When Li2MgH4 [Pbam] is calculated with r2SCAN, the E_hull is 20 meV atom⁻¹, the E_coh per atom is 2.39 eV atom⁻¹ and the D_calc is 1.07 g/cc.
We ran r²SCAN+rVV10 on C26H10F2N4S2 [P-1] and found that its E_hull is 371 meV atom⁻¹, its E_coh per atom is 5.62 eV atom⁻¹ and its D_calc is 1.67 g/cc.
We ran r²SCAN+rVV10 on P2 Se7 [P21/c] and found that its E_hull is 2 meV atom⁻¹, its E_coh per atom is 2.93 eV atom⁻¹ and its D_calc is 4.04 g/cc.
We ran r²SCAN+rVV10 on In2 S2 Se2 Zn1 [C2] and found that its E_hull is 20 meV atom⁻¹, its E_coh per atom is 3.42 eV atom⁻¹ and its D_calc is 4.86 g/cc.
When As2 O6 Rb2 Sr1 [C2/m] is calculated with r2SCAN, the E_hull is 35 meV atom⁻¹, the E_coh per atom is 4.38 eV atom⁻¹ and the D_calc is 4.12 g/cc.
We ran r²SCAN+rVV10 on NdYI6 [C2] (remark: 4f levels left out) and found that its E_hull is 26 meV atom⁻¹, its D_calc is 4.69 g/cc and its ΔHf (incl. SOC) is -1.596 eV atom⁻¹.
When FePaV2O8 [Cm] is calculated with r²SCAN+U, the E_hull is 178 meV atom⁻¹, the D_calc is 5.17 g/cc and the ΔHf (incl. SOC) is -2.571 eV atom⁻¹.
When BaTeSe3 [Pnma] is calculated with r²SCAN+rVV10, the E_hull is 0.0 meV atom⁻¹, the E_coh per atom is 3.60 eV atom⁻¹, the D_calc is 5.33 g/cc and the ΔHf (incl. SOC) is -1.028 eV atom⁻¹.